DFT results

[DFT (r2SCAN)] TiSb (Cmcm): mean Bader basin volume (Ti) = 12.7 Å³, mean Bader basin volume (Sb) = 28.0 Å³
[DFT (r2SCAN)] hexagonal NiAu₃ intermetallic (#194): resistivity at 300 K = 5.8 μΩ cm